| compound | space group | functional | density [g cm⁻³] | decomposition energy ΔEd (compound minus competing phases) [meV/atom] | E_coh per atom [eV per atom] | DOS(EF) [per eV per atom] |
|---|---|---|---|---|---|---|
| MnIr2Si | Fm-3m | DFT-PBE | 14.21 | 160 | 6.13 | 0.38 |
| Na2Sr2Pd | I4/mmm | DFT (r2SCAN) | 3.03 | 47 | 2.20 | 0.44 |